Simulation summary

VFeSe2 (#14) by r²SCAN+rVV10 => ΔE_hull 81 meV/atom, atomization energy per atom 4.48 eV/atom, mass density 5.54 g/cm3
AuFr3Cl2 (#71) by r²SCAN+rVV10 => ΔE_hull 70 meV/atom, mass density 5.76 g/cm3, formation energy E_f calculated with spin–orbit coupling (SOC) -1.518 eV/atom